Computed values

- GdMgPd (space group P-62m): r2SCAN net spin moment 2.5 μB/atom